Simulation summary

Crystal & Space group & Method & Magnetic moment [μB/atom] \\
\hline
Co2 Cu1 Ge3 & P2$_{1}$/c & r2SCAN meta-GGA & 0.00 \\
Br6 Mn1 Rb2 Sn1 & Fm$\bar{3}$m & r²SCAN+U+rVV10 & 0.00 \\